Simulation summary

VNiGe [No. 62], (210) face, outermost layer Ge, subsurface V / r²SCAN / displacement of surface germanium atoms away from the middle of the slab: 0.07 Å
YAu₂Si₂ [No. 139] / HSE / minimum optical phonon frequency ω_min at the Γ point (imaginary modes negative): 49.98 1/cm
MgGa(BO3)(CO3) [R3] / r2SCAN+rVV10 / bulk modulus: 148 GPa
FeGaO₃ [No. 167], random alloy / r2SCAN+U / enthalpy of mixing: 18.9 meV/atom / solid-solution interaction parameter W: 0.189 eV per shared site / net spin magnetic moment per atom: 0.00 μB/atom / mass density: 5.81 g cm⁻³ / excess volume over the linear Vegard interpolation between end members: 0.4 %
1T-ZrTe₂, (0001) face, outermost layer Te, subsurface Zr / r2SCAN+rVV10 / E_surf: 0.18 J/m2
Cs₄BiH [No. 15] / r2SCAN+rVV10 / electric field gradient Vzz at Bi: 18.1 ×10²¹ V/m² / (Vxx − Vyy)/Vzz at the Bi site: 0.31 / magnitude of e²qQ/h at the Bi site: 184 MHz / highest Bi NQR frequency: 30.5 MHz / electric field gradient Vzz at H: 0.042 ×10²¹ V/m² / (Vxx − Vyy)/Vzz at the H site: 0.24
Ca₂Sb [No. 139], electrons / HSE06 with spin–orbit coupling / maximum PF/τ at 900 K with a Seebeck coefficient of at least 100 μV/K in magnitude: 27 ×10¹⁰ W/(m K² s)
TaRuBe [P-62m] / r²SCAN / volume: 12.9 Å³/atom
Y₄IrNi₃ [No. 139] / GGA-PBEsol / bulk modulus: 105 GPa
CaRh₂SiP [No. 107] / r²SCAN / resistivity × MFP, worst axis: 16.1 ×10⁻¹⁶ Ω m²
In₃Al₂N₄As [No. 160], -2% biaxial strain in the (10-10) plane / r²SCAN (remark: without LO-TO splitting) / highest Γ-point phonon frequency: 758 1/cm
ordered Si₀.₅Ge₀.₂₅Sn₀.₂₅ [No. 10], +1% biaxial strain in the (010) plane / r²SCAN / volume: 24.5 Å³/atom
A15 Nb₃Sn [No. 223], +3% biaxial strain in the (001) plane, other dimensions held / GGA-PBEsol (remark: doubtful) / strain energy Es: 31.00 meV/atom
Ba₂SrWN₄ [No. 31] / r²SCAN / mean net atomic charge of Ba from Bader analysis: 1.40 e / mean net atomic charge of Sr from Bader analysis: 1.50 e / mean net atomic charge of W from Bader analysis: 2.36 e / mean net atomic charge of N from Bader analysis: -1.66 e
RbPbCuF₆ [No. 74] / r²SCAN / total magnetic moment per atom: 0.00 μB/atom
Sr₂Ag₃Al₅ [No. 72] / r²SCAN / 4d-projected local density of states at the Fermi level per eV per strontium atom: 0.50 / 4d-projected local density of states at the Fermi level per eV per silver atom: 0.065 / 3p-projected local density of states at the Fermi level per eV per aluminum atom: 0.48
Y3ScMg4 [P4/mmm] / r²SCAN / plasma frequency ωp: 3.50 eV / √⟨v_F²⟩: 3.87 ×10⁵ m/s / product of electrical resistivity ρ and carrier mean free path λ: 17.0 ×10⁻¹⁶ Ω m² / plasma frequency along the direction where it is lowest: 3.48 eV / largest principal plasma frequency: 3.50 eV / ρ × λ (best axis): 16.8 ×10⁻¹⁶ Ω m²
Ba₂CuUO₆ [No. 139] / r2SCAN+U / mean net atomic charge of Ba from Bader analysis: 1.61 e / mean net atomic charge of Cu from Bader analysis: 1.23 e / mean net atomic charge of U from Bader analysis: 2.87 e / mean net atomic charge of O from Bader analysis: -1.22 e
P21/c As2Se3(010) on Pca21 HfO2(110) / r2SCAN+rVV10 / interfacial work of separation: 0.510 J/m2 / minimum distance across the interface d_min: 2.57 Å / dipole potential step across the interface: -0.186 eV
Ca₂ZnSb₂ [No. 72], at 600 K / r2SCAN+rVV10 / heat-carrier mean free path (median): 19 nm / median speed of heat-carrying phonons: 2.1 km/s / median τph (heat carriers): 9.3 ps
Pmmn Cu3Ge(100) on P42/mnm ZnSb2O6(101) / r2SCAN+rVV10 / minimum distance across the interface d_min: 1.85 Å / dipole potential step across the interface: -1.07 eV
Sr₂Ca₂SiGe [No. 74], +1.5% biaxial strain in the (001) plane / GGA-PBEsol / orientationally averaged effective hole mass (harmonic average): 0.324 mₑ / strain energy Es: 1.886 meV/atom / mean in-plane stress (negative in compression): 0.683 GPa
Cd₂Si [No. 225] / vdW-DF-C09 (remark: without LO-TO splitting) / highest Γ-point phonon frequency: 213 1/cm
ZnSiSbP [No. 24] / r²SCAN / ε∞ (r2SCAN): 12.08
Pt₂Si(112) covered by FeNi(100) / r2SCAN+rVV10 / interfacial work of separation: 3.53 J/m2 / minimum distance across the interface d_min: 2.22 Å / Φ(FeNi) − Φ(Pt₂Si): -0.85 eV
AgCdAlTe₃ [No. 8], aluminum vacancy / HSE (remark: further charges may be stable) / triple acceptor level (−2/−3) above Ev: 0.84 eV / triple acceptor level (−2/−3) below Ec: 0.48 eV
In2AlAsSe3 [Cm] / r2SCAN with spin–orbit coupling (remark: The undoped crystal's own electrons and holes change the coefficient by 10 μV/K or more up to 10¹⁸ per cm³ at 900 K, and the second set's often at heavier doping and lower temperature too. Those values hang on the gap, and on giving electrons and holes the same relaxation time. r2SCAN usually makes a gap too narrow. HSE06 gives these bands a gap of 1.36 eV) / σ/τ at zero doping and T = 600 K: 0.00084 ×10¹⁸ per Ω m s / σ/τ at zero doping and T = 900 K: 0.027 ×10¹⁸ per Ω m s
Nb2MnFe3 [P63/mmc] / r²SCAN / mean net atomic charge of Nb from Bader analysis: 0.79 e / mean net atomic charge of Mn from Bader analysis: -0.17 e / mean net atomic charge of Fe from Bader analysis: -0.47 e
Ca₃SnO(110) covered by β-W(110) / r2SCAN+rVV10 (remark: this method failed a lab check: work of separation) / interfacial work of separation: 2.36 J/m2
Co₃Ga [No. 59] / r²SCAN / 3d-projected local density of states at the Fermi level per eV per cobalt atom: 0.77 / 4s-projected local density of states at the Fermi level per eV per gallium atom: 0.052 / 4p-projected local density of states at the Fermi level per eV per gallium atom: 0.23
Mg4NiO5 [C2/m], (201) surface, ending in half a plane of Ni over O / r2SCAN+U / local magnetic moment of the topmost Ni atoms: 1.53 Bohr magnetons
ZnBeTe₂ [No. 160] / r2SCAN+rVV10 / electric field gradient Vzz at Zn: -0.055 ×10²¹ V/m² / (Vxx − Vyy)/Vzz at the Zn site: 0.00 / magnitude of e²qQ/h at the Zn site: 0.162 MHz / highest Zn NQR frequency: 0.049 MHz / electric field gradient Vzz at Be: -0.042 ×10²¹ V/m² / (Vxx − Vyy)/Vzz at the Be site: 0.00